crystal  symmetry  measured  theory  bulk modulus [GPa]
monoclinic Y2MnCrO6  P21/c  -  r2SCAN+U  193
triclinic Sr3Te4O11  P-1  -  DFT (r2SCAN)  40
tetragonal FePd15Sn4  P4/mmm  -  DFT (r2SCAN)  170
rhombohedral PtSiS  R3m  -  r2SCAN+D4  146
rhombohedral BaMnMo2O8  R-3  -  r2SCAN+U  48
tetragonal CdNbIr2  P4/mmm  -  DFT-PBEsol  202
tetragonal MgCN2  I-42d  -  DFT (r2SCAN)  61
monoclinic MgSc2Si2O8  P21/c  -  DFT (r2SCAN)  117
CuPtCrO4  P4122  -  r2SCAN+U  172
LaZrIn6  P4/mmm  -  DFT (r2SCAN)  66
monoclinic Ti3WAl  C2/m  -  DFT (r2SCAN)  139
triclinic ordered Hf0.75Ti0.25O2  P-1  -  DFT (r2SCAN)  194
rhombohedral SrSiF  R-3m  -  DFT (r2SCAN)  65
hexagonal HfBeAs  P-6m2  -  r2SCAN+rVV10  139
trigonal LaHfTaO6  P-31c  -  DFT (r2SCAN)  144
Y2ScSi2  P4/mbm  -  DFT (r2SCAN)  86
rhombohedral Sb2TeS2  R-3m  -  r2SCAN+rVV10  35
Ti4Mo3  R-3m  -  DFT-PBEsol  176
hexagonal DyCu2Ga3  P6/mmm  -  DFT (r2SCAN)  106
monoclinic Pb5CdSe6  C2/m  -  PET-OMat-S (machine-learned potential)  48
orthorhombic Zr2AuC  Cmcm  -  DFT (r2SCAN)  165
orthorhombic La3As2O  Pnma  -  r2SCAN+rVV10  69
triclinic SrZnSn(PO4)2  P-1  -  DFT (r2SCAN)  43
trigonal Zr3NbAl2  P-3m1  -  DFT (r2SCAN)  118
tetragonal ScHfAu4  P4/mmm  -  DFT (r2SCAN)  153
cubic ScNi4Cd  F-43m  -  DFT (r2SCAN)  161
tetragonal CaCo2Pt10Sn3  P4/mmm  -  DFT (r2SCAN)  185
orthorhombic HfZn2Ga2  Cmcm  -  DFT (r2SCAN)  110
tetragonal ScIrSi3  I4mm  -  DFT (r2SCAN)  139
Cu2ScGaSe4  I-42m  -  N12  63
rock-salt BaO  Fm-3m  bulk modulus 74.06 GPa (298 K, isothermal)  optB86b-vdW  76
triclinic C6H13Cl2NO  P-1  -  r2SCAN+rVV10  13